Calculated properties

r2SCAN run on Ta-Co-Cu compound Ta3Co2Cu in P4/mmm finished: volume of the unit cell = 84.89 Å³, number of atoms in the cell = 6
r2SCAN+rVV10 run on MgSO3·5H2O in P1 finished: volume of the conventional unit cell (Z = 1) = 171.0 Å³
PBEsol run on LaCoInGaBi in P1 finished: cell volume (15 atoms) = 354.8 Å³
r2SCAN+U+rVV10 run on Mn2I5Br in Pm finished: unit cell volume = 276.1 Å³, number of atoms in the cell = 8, volume per atom = 34.51 Å³
rev-vdW-DF2 run on WVS4 (tungsten vanadium sulfide) in Cm finished: unit cell volume = 207.6 Å³, number of formula units Z = 2, volume per atom = 17.30 Å³
PET-MAD-S 1.6 (machine-learned potential) run on Mg4LaSi3 in P4/mmm finished: unit cell volume = 170.2 Å³, number of formula units Z = 1, volume per atom = 21.28 Å³
HSE06 run on MoPd2Ir in Cmcm finished: cell volume (16 atoms) = 232.7 Å³, volume per atom = 14.54 Å³
PBE run on cubic LaAlO3 in Pm-3m finished: unit cell volume (5 atoms) = 55.82 Å³
PBE run on TiWO5 (titanium tungsten oxide) in I4mm finished: unit cell volume = 245.6 Å³, number of formula units Z = 2, volume per atom = 17.54 Å³
r2SCAN+rVV10 run on C7H9ClN4O in P-1 finished: unit cell volume (Z = 2) = 406.1 Å³
SevenNet-l3i5 (machine-learned potential) run on Rh-Pt-Al compound Rh2PtAl4 in C2/m finished: unit cell volume (Z = 2) = 211.2 Å³, volume per atom = 15.08 Å³
r2SCAN+U+rVV10 run on TiBr2 (titanium bromide) in P-3m1 finished: unit-cell volume = 81.60 Å³, number of formula units Z = 1, volume per atom = 27.20 Å³